Simulation summary

We ran r²SCAN+U on LiMnGe2O6 in C2/c and found that its ΔH_f is -2.0 eV/atom. We ran HSE03 on a (100)-oriented Ag2CuPS4 surface in I-4 (5.5 Å thick film) and found that its surface EA is 3.4 eV. When SrBi in C2/m is calculated with r²SCAN+rVV10, the closest Bi–Bi contact distance is 3.11 Å and the first-neighbor distance r(Sr–Bi) is 3.40 Å. When C16H14N2O5 in P-1 is calculated with r²SCAN+rVV10, the C 2p PDOS per atom integrated over occupied states is 2.7, the occupied C 2p band center relative to the valence band maximum is -5.35 eV, the H 1s PDOS per atom integrated over occupied states is 0.6, the occupied H 1s band center relative to the valence band maximum is -5.90 eV, the O 2p PDOS per atom integrated over occupied states is 4.4 and the occupied O 2p band center relative to the valence band maximum is -4.70 eV. When NiAl2GeO6 in R3 (300 K) is calculated with r²SCAN+U, the cubic force at classical thermal amplitudes (% of harmonic) is 11, the percentage contribution of four-phonon processes to the scattering of heat-carrying phonons is 2 and the percentage contribution of tunneling to thermal conductivity is 2. When a (111)-oriented Li5PSe4Cl2 surface in Amm2 is calculated with r²SCAN+rVV10 (remark: perhaps lowered by a distortion), the surface formation energy is 0.4 J m⁻². We ran r²SCAN+rVV10 on Ba2Bi in P4/nmm and found that its average Bader volume per Ba atom is 34.3 Å^3 and its average Bader volume per Bi atom is 61.1 Å^3. We ran SevenNet-l3i5 (machine-learned potential) on a molybdenum-for-vanadium substitution (Mo_V) in L10 VRh (on 1 of 16 sublattice sites) and found that its ΔE_sub is 0.3 eV. When Sr2InGa4Al3 in P-4m2 is calculated with r2SCAN, the second-order elastic constant C11 is 89.2 GPa, the second-order elastic constant C12 is 45.6 GPa, the second-order elastic constant C13 is 27.5 GPa, the second-order elastic constant C33 is 131 GPa, the second-order elastic constant C44 is 27.3 GPa and the second-order elastic constant C66 is 32.0 GPa. We ran PET-OMat-S (machine-learned potential) on TaTi2N3 in R32 and found that its ΔH_f is -1.4 eV/atom. When a 2D sheet of NbW4S5Se5 in Cm (layer count 2) is calculated with TM (remark: doubtful: the average over energy may be far from the value at the Fermi level itself, and can even change the other way), the electronic DOS in a window of about ±0.2 eV centered on the Fermi energy is 0.293 states/eV per atom. We ran r²SCAN+rVV10 on AgInTeS in I212121 and found that its E_hull is 44 meV atom⁻¹, its E_coh per atom is 3.26 eV/atom, its mass per unit volume is 5.59 g/cm^3 and its formation energy with SOC is -0.409 eV/atom. When Ca3CoScO6 in R-3c is calculated with HSE06, the theoretical minimum direct band gap is 4.64 eV and the theoretical band gap with SOC is 4.62 eV. When ordered Cd0.2Hg0.4Zn0.4Se in R3m ((0001) plane strained biaxially by +3.6%) is calculated with Stillinger-Weber (force field), the wavenumber of the lowest-lying optical phonon at the Brillouin zone centre (negative if imaginary) is 28.67 cm⁻¹. We ran r2SCAN on Ba4CaTe5 in I4/mmm (+2.4% biaxial strain in the (110) plane) and found that its energy difference ΔE with respect to the unstrained lattice is 11.25 meV atom⁻¹ and its average in-plane stress (tensile positive) is 1.674 GPa. We ran r²SCAN+rVV10 on C26H29NO6 in P1 and found that its E_hull is 175 meV atom⁻¹, its E_coh per atom is 4.91 eV/atom and its mass per unit volume is 1.45 g/cm^3. We ran r²SCAN+rVV10 on a-La0.75Mg0.25O1.123N0.168 (remark: a learned potential made the glass) and found that its site-averaged La Born charge is 3.97 e, its site-averaged Mg Born charge is 1.90 e, its site-averaged N Born charge is -3.14 e and its site-averaged O Born charge is -2.60 e. We ran r²SCAN+D3(BJ) on TiSn3SSe7 in Pm (under biaxial strain of -2.4% in the (001) plane, other dimensions fixed) and found that its 589 nm reflectivity is 30.34 %, its index of refraction n for 589 nm light is 3.187, its k at 589 nm is 0.877, its index of refraction n for 193 nm light is 1.995 and its k at 193 nm is 2.374. When Ca(111)/CoSi(110) is calculated with r²SCAN+rVV10 (remark: this method failed its lab check), the reversible work per unit area to separate the interface into two free surfaces is 2.54 J m⁻², the metal–substrate work of adhesion W_a (not exceeding 2σ_metal) is 1.12 J m⁻² and the wetting angle is 0 °. When BaSrMgNbO6 in F-43m is calculated with r2SCAN, the first-neighbor distance r(Nb–O) is 1.98 Å, the first-neighbor distance r(Mg–O) is 2.07 Å, the first-neighbor distance r(Ba–O) is 2.87 Å and the first-neighbor distance r(Sr–O) is 2.87 Å. When MnNbF6 in P-1 is calculated with r²SCAN+U, the bulk elastic modulus is 13 GPa. When magnesium antimonide in I-42d (temperature: 900, bands: hse06, carriers: holes, doping: 19) is calculated with AMSET without the carriers' screening of phonons (r²SCAN's bands fitted to HSE06's, with spin-orbit coupling), the AMSET-calculated hole mobility μ_h at 900 K is 13 cm² V⁻¹ s⁻¹, the hole mobility μ_h at 900 K along the second-highest-mobility axis (AMSET) is 13 cm² V⁻¹ s⁻¹, the relative contribution of polar optical phonons to hole scattering in the pure crystal at 900 K is 93 %, the polar optical phonon scattering rate of holes in the pure crystal at 900 K is 178.9 per ps, the μ_p from AMSET at 900 K and 10¹⁹ holes/cm³ is 12 cm² V⁻¹ s⁻¹ and the AMSET electrical conductivity at 900 K for a hole concentration of 10¹⁹ cm⁻³ is 19 S/cm. We ran HSE06 on a configurationally random alloy of AgGa(S0.75Se0.25)2 in I-42d and found that its theoretical band gap E_g is 2.0 eV. We ran r²SCAN+rVV10 on CsSnSe3 in P-1 and found that its slope of E_g versus pressure is -159 meV/GPa, its theoretical ∂E_g/∂(ln V) is 1.82 eV, its theoretical volume deformation potential of the minimum direct band gap is 0.94 eV and its modulus of hydrostatic compression is 11.4 GPa. When Ni2Ga2Ge in P-3m1 is calculated with r2SCAN, the ΔH_f is -0.3 eV/atom. When SrCaAuSb in F-43m is calculated with r²SCAN+rVV10, the average Bader volume per Sr atom is 19.0 Å^3, the average Bader volume per Ca atom is 15.1 Å^3, the average Bader volume per Au atom is 35.0 Å^3 and the average Bader volume per Sb atom is 42.7 Å^3. We ran r2SCAN on Ta2Ir5RuGe4 in I4/mmm (same cell size and shape as Ta2Ir5RuSi4) (remark: doubtful) and found that its electronic DOS in a window of about ±0.4 eV centered on the Fermi energy is 0.368 states/eV per atom. We ran r²SCAN+rVV10 on K3Dy3US8 in R-3m and found that its density of states effective mass for electrons is 8.6 m₀, its conduction band effective density of states N_c at 300 K is 6.3e+20 cm^-3, its E(next same-spin CB) − E(lowest CB) is 0.13 eV, its effective mass of a hole (m*_h) is 22 m₀, its valence-band density-of-states effective mass is 11 m₀ and its VB effective density of states at 300 K is 8.6e+20 cm^-3. When a film of trigonal Ho2O2Se(0001) on hexagonal Si3N4(0001) is calculated with r²SCAN+rVV10, the work per unit area to separate the interface into two free surfaces is 3.54 J m⁻², the minimum interfacial distance is 1.69 Å and the interface dipole barrier is -1.95 eV. We ran HSE06 on the (0001) surface of Ba3Ir(CN)3 in P63/m (ending in Ba3Ir(CN)3 over Ba3Ir(CN)3, from the bulk band edges) and found that its surface EA is 1.3 eV. When AgZrRuRh in F-43m (same cell size and shape as MgZrRuRh) is calculated with WC, the theoretical band gap E_g is 0.0 eV. When CoPd6Ag in P4/mmm is calculated with r2SCAN, the log-log slope of magnetic moment versus volume is 0.53 and the modulus of hydrostatic compression is 165 GPa.